First-principles data

compound & symmetry & case & functional & remark & result \\
\hline
V5Fe8Al3 & Pm-3m & double counting: fixed, kelvin: 600 & PBEsol+DMFT at 600 K with a fixed double counting & - & magnetic ions' share of the states at the poorer edge of the gap by DMFT, taken as 0 if there is no gap or a wide band sets it 0.0 % \\
tetragonal Cr8Fe3S16 & P-4m2, tetragonal & double counting: fixed, kelvin: 300 & PBEsol+DMFT at 300 K with a fixed double counting & - & magnetic ions' share of the states at the poorer edge of the gap by DMFT, taken as 0 if there is no gap or a wide band sets it 0.0 % \\
tetragonal As4BaCsFe4 & P4/mmm, tetragonal & double counting: fixed, kelvin: 600 & PBEsol+DMFT at 600 K with a fixed double counting & - & magnetic ions' share of the states at the poorer edge of the gap by DMFT, taken as 0 if there is no gap or a wide band sets it 0.0 % \\
MnO3V-II & - & double counting: following, kelvin: 600 & PBEsol+DMFT at 600 K & - & magnetic ions' share of the states at the poorer edge of the gap by DMFT, taken as 0 if there is no gap or a wide band sets it 0.0 % \\
orthorhombic Co3F4O & Imm2, orthorhombic & double counting: following, kelvin: 600 & PBEsol+DMFT at 600 K & - & magnetic ions' share of the states at the poorer edge of the gap by DMFT, taken as 0 if there is no gap or a wide band sets it 0.0 %; mean lasting moment of the Co atoms by DMFT 2.9 μB \\
monoclinic NaNi2O4 & C2/m, monoclinic & u: 7.9, double counting: following, kelvin: 600 & PBEsol+DMFT at 600 K with U = 7.9 eV & - & magnetic ions' share of the states at the poorer edge of the gap by DMFT, taken as 0 if there is no gap or a wide band sets it 0.0 % \\
Mn3Cu3SiAs2 & P-62m & double counting: fixed, kelvin: 600 & PBEsol+DMFT at 600 K with a fixed double counting & - & magnetic ions' share of the states at the poorer edge of the gap by DMFT, taken as 0 if there is no gap or a wide band sets it 0.0 % \\
tetragonal Ge2MnNdNi & I-4m2, tetragonal & double counting: fixed, kelvin: 600 & PBEsol+DMFT at 600 K with a fixed double counting & 4f levels left out & magnetic ions' share of the states at the poorer edge of the gap by DMFT, taken as 0 if there is no gap or a wide band sets it 0.0 % \\
VO2 & P21/c & double counting: fixed, kelvin: 600 & PBEsol+DMFT at 600 K with a fixed double counting & - & magnetic ions' share of the states at the poorer edge of the gap by DMFT, taken as 0 if there is no gap or a wide band sets it 0.0 % \\
orthorhombic CaCr2O4 & Cmcm, orthorhombic & double counting: following, kelvin: 600 & PBEsol+DMFT at 600 K & - & magnetic ions' share of the states at the poorer edge of the gap by DMFT, taken as 0 if there is no gap or a wide band sets it 79 %; mean lasting moment of the Cr atoms by DMFT 2.9 μB \\
orthorhombic Ag2La2O5 & Pbam, orthorhombic & double counting: following, kelvin: 600 & PBEsol+DMFT at 600 K & - & magnetic ions' share of the states at the poorer edge of the gap by DMFT, taken as 0 if there is no gap or a wide band sets it 0.0 % \\
cubic Laves phase Co2Sc & - & double counting: fixed, kelvin: 600 & PBEsol+DMFT at 600 K with a fixed double counting & - & magnetic ions' share of the states at the poorer edge of the gap by DMFT, taken as 0 if there is no gap or a wide band sets it 0.0 % \\
cubic Fe4HgSb12 & Im-3, cubic & double counting: fixed, kelvin: 600 & PBEsol+DMFT at 600 K with a fixed double counting & - & magnetic ions' share of the states at the poorer edge of the gap by DMFT, taken as 0 if there is no gap or a wide band sets it 0.0 % \\
CuMnF4 & P21 & double counting: following, kelvin: 600 & PBEsol+DMFT at 600 K & - & magnetic ions' share of the states at the poorer edge of the gap by DMFT, taken as 0 if there is no gap or a wide band sets it 48 % \\
quaternary Heusler AlCoMnNi & - & double counting: fixed, kelvin: 600 & PBEsol+DMFT at 600 K with a fixed double counting & - & magnetic ions' share of the states at the poorer edge of the gap by DMFT, taken as 0 if there is no gap or a wide band sets it 0.0 % \\
scacchite (MnCl2) & R-3m & double counting: following, kelvin: 600 & PBEsol+DMFT at 600 K & - & magnetic ions' share of the states at the poorer edge of the gap by DMFT, taken as 0 if there is no gap or a wide band sets it 60 %; mean lasting moment of the Mn atoms by DMFT 4.9 μB \\
tetragonal Co4Ge4La3 & I4/mmm, tetragonal & double counting: fixed, kelvin: 600 & PBEsol+DMFT at 600 K with a fixed double counting & - & magnetic ions' share of the states at the poorer edge of the gap by DMFT, taken as 0 if there is no gap or a wide band sets it 0.0 % \\
hexagonal Co2GeZr & P6_3/mmc, hexagonal & double counting: fixed, kelvin: 600 & PBEsol+DMFT at 600 K with a fixed double counting & - & magnetic ions' share of the states at the poorer edge of the gap by DMFT, taken as 0 if there is no gap or a wide band sets it 0.0 % \\
orthorhombic MnTiV & Imma, orthorhombic & double counting: fixed, kelvin: 600 & PBEsol+DMFT at 600 K with a fixed double counting & - & magnetic ions' share of the states at the poorer edge of the gap by DMFT, taken as 0 if there is no gap or a wide band sets it 0.0 %; mean lasting moment of the Mn atoms by DMFT 0.3 μB \\
monoclinic As2FeNi & P2_1/m, monoclinic & double counting: fixed, kelvin: 600 & PBEsol+DMFT at 600 K with a fixed double counting & - & magnetic ions' share of the states at the poorer edge of the gap by DMFT, taken as 0 if there is no gap or a wide band sets it 0.0 % \\
tetragonal CaCrSb & P4/nmm, tetragonal & double counting: following, kelvin: 600 & PBEsol+DMFT at 600 K & - & magnetic ions' share of the states at the poorer edge of the gap by DMFT, taken as 0 if there is no gap or a wide band sets it 15 % \\
orthorhombic Mn2O5Sr2 & Pbam, orthorhombic & double counting: following, kelvin: 600 & PBEsol+DMFT at 600 K & - & magnetic ions' share of the states at the poorer edge of the gap by DMFT, taken as 0 if there is no gap or a wide band sets it 64 % \\
orthorhombic AsNV3 & Cmcm, orthorhombic & double counting: fixed, kelvin: 600 & PBEsol+DMFT at 600 K with a fixed double counting & - & magnetic ions' share of the states at the poorer edge of the gap by DMFT, taken as 0 if there is no gap or a wide band sets it 0.0 % \\
tetragonal Ca4MnO5 & I4/m, tetragonal & double counting: following, kelvin: 600 & PBEsol+DMFT at 600 K & - & magnetic ions' share of the states at the poorer edge of the gap by DMFT, taken as 0 if there is no gap or a wide band sets it 10 %; mean lasting moment of the Mn atoms by DMFT 4.9 μB \\